Simulation summary

monoclinic Zn3CdSr2P4 (Pm) by DFT (r2SCAN) → hole mass in the heaviest direction 0.77 mₑ, holes' distance to the next band at their edge 0.03 eV, electrons' least distance to the next band, among the states near their edge 0.21 eV, holes' least distance to the next band, among the states near their edge 0.00 eV, distance from the electrons' edge to the other spin's 0.00 eV, distance from the holes' edge to the other spin's 0.00 eV
tetragonal BiOI by r2SCAN+rVV10 → hole mass in the heaviest direction 8.50 mₑ, holes' distance to the next band at their edge 0.17 eV, electrons' least distance to the next band, among the states near their edge 0.63 eV, holes' least distance to the next band, among the states near their edge 0.00 eV, mean electron mass within the layers 0.21 mₑ